I3 Pb1 Tl1 in Pm-3m; rSCAN; unit-cell volume: 245.4 Å³; number of formula units Z: 1; volume per atom: 49.08 Å³
Ru5 Ta2 W1 in Fmm2; DFT (PBEsol); unit-cell volume (Z = 4): 470.2 Å³; volume per atom: 14.69 Å³